First-principles data

sphalerite zinc(II) selenide
functional: r²SCAN
unit-cell volume (Z = 4): 181.7 Å³
volume per atom: 22.71 Å³

monoclinic MgZn2Se3 (space group Cc, monoclinic)
functional: r²SCAN
cell volume: 572.6 Å³
number of formula units Z: 4

tetragonal Co3PtNiSi5 (space group P4mm, tetragonal)
functional: GGA-PBE
conventional cell volume: 116.5 Å³
number of formula units Z: 1

tetragonal tantalum phosphide (space group I4_1md, tetragonal)
functional: GGA-PBEsol
unit cell volume (Z = 4): 123.5 Å³